DFT results

| Formula | Space group | Method | Result |
|---|---|---|---|
| BeAlReO6 | P-42_1m | r2SCAN+rVV10 | density 5.19 g/cc; atomisation energy per atom 6.00 eV per atom |
| Ni2(BO3)F | Pna2_1 | r2SCAN+U | density 4.89 g/cc; formation energy ΔEcp relative to the most competing phases 2 meV per atom |